Computed values

At the r2SCAN meta-GGA level, Ba5Sb2O9(O2) in C2/c shows an energy above the convex hull of 0.0 meV/atom, an atomisation energy per atom of 5.02 eV/atom, a crystal density of 6.26 g/cm^3 and an energy of formation including the spin-orbit interaction of -2.435 eV/atom.
At the r2SCAN meta-GGA level, Fr2TaPo3O12 in R-3m (remark: One compound that might be among its lowest competing phases, Fr4(O2)9 (structure by analogy, space group P2_1/c, with 44 atoms in its primitive cell), went uncalculated, so the energy above the hull may be too low) shows an energy above the convex hull of 35 meV/atom.
According to r2SCAN+U, Y2BiFeO7 in Imma has an energy above the convex hull of 20 meV/atom, a crystal density of 6.55 g/cm^3 and an energy of formation including the spin-orbit interaction of -2.502 eV/atom.
According to r2SCAN+rVV10, K4TiS4 in P42/nmc has an energy above the convex hull of 13 meV/atom, an atomisation energy per atom of 3.88 eV/atom and a crystal density of 2.11 g/cm^3.
According to r2SCAN+rVV10, C16H19BrFeO3 in P21 has an energy above the convex hull of 242 meV/atom, an atomisation energy per atom of 4.71 eV/atom and a crystal density of 1.77 g/cm^3.
At the r2SCAN meta-GGA level, KLi2CuF8 in P-1 shows an energy above the convex hull of 65 meV/atom, an atomisation energy per atom of 3.37 eV/atom and a crystal density of 3.05 g/cm^3.
According to r2SCAN meta-GGA, Rb2ScIO6 in R-3m has an energy above the convex hull of 15 meV/atom, an atomisation energy per atom of 4.16 eV/atom, a crystal density of 4.94 g/cm^3 and an energy of formation including the spin-orbit interaction of -1.765 eV/atom.
At the r2SCAN+U+rVV10 level, KLiFeCl5 in C2/c shows an energy above the convex hull of 51 meV/atom and a crystal density of 2.25 g/cm^3.